Calculated properties

[DFT-r2SCAN] ScTi4N5 (Immm): K_0 = 277 GPa
[r2SCAN with spin–orbit coupling] cubic KCdF3 (Pm-3m), holes: peak τ-scaled power factor σS²/τ at 300 K = 35 ×10¹⁰ W/(m K² s), peak τ-scaled power factor σS²/τ at 600 K = 64 ×10¹⁰ W/(m K² s), peak τ-scaled power factor σS²/τ at 900 K = 89 ×10¹⁰ W/(m K² s)
[MS-B86bl] silver thioarsenate (Pmn21), +2.25% shear strain between [100] and [010]: electron effective mass = 0.16 m₀
[r2SCAN+rVV10] Sr2InBi2 (Cmc21): average QTAIM charge of Sr = 1.36 e, average QTAIM charge of In = -0.03 e, average QTAIM charge of Bi = -1.35 e
[DFT-r2SCAN] Mo3Ge2Si4 (I4/mmm), (101) surface, 9.6 Å film: electronic DOS in a window of about ±0.2 eV centered on the Fermi energy = 0.403 states/eV per atom
[DFT-r2SCAN] Sr2Cu3Ga2 (C2/m): small-sphere absorption in water over the 400–700 nm range = 24 μm²/μm³, small-sphere absorption in water over the 700–1350 nm range = 5.8 μm²/μm³
[r2SCAN+rVV10] Rb4BiF (Cmcm): electron effective mass = 0.15 m₀
[DFT-r2SCAN] CaAuInGa (C2/m): small-sphere absorption in water over the 400–700 nm range = 13 μm²/μm³, small-sphere absorption in water over the 700–1350 nm range = 5.6 μm²/μm³
[DFT-HSE06] Zn2Sn2SbP3 (C2), (001) surface, top layer a half layer of Sb, then Zn, from the bulk band edges: surface ionisation energy = 4.7 eV
[r2SCAN+rVV10] AgHg2BSe4 (I-4): arithmetic mean of the phonon frequencies = 167 1/cm, Debye characteristic temperature from the first moment of the phonon spectrum = 319 K, largest gap in the phonon spectrum = 272 1/cm, vibrational zero-point energy = 31.0 meV/atom, gravimetric heat capacity at constant volume (298 K) = 0.220 kJ/(kg K)
[DFT-r2SCAN] SrInF5 (C2/c): 11 component of the elastic stiffness tensor in Voigt notation = 152 GPa, 12 component of the elastic stiffness tensor in Voigt notation = 65.6 GPa, 13 component of the elastic stiffness tensor in Voigt notation = 80.0 GPa, 22 component of the elastic stiffness tensor in Voigt notation = 161 GPa, 23 component of the elastic stiffness tensor in Voigt notation = 63.3 GPa, 33 component of the elastic stiffness tensor in Voigt notation = 128 GPa
[DFT-r2SCAN] SrTi2As2O (P4/mmm): principal EFG component V_zz at the Sr site = 0.53 ×10²¹ V/m², η of the EFG at Sr = 0.04, modulus of the strontium nuclear quadrupole coupling e²Qq/h = 3.93 MHz, highest Sr NQR frequency = 0.655 MHz, principal EFG component V_zz at the Ti site = 7.48 ×10²¹ V/m², η of the EFG at Ti = 0.07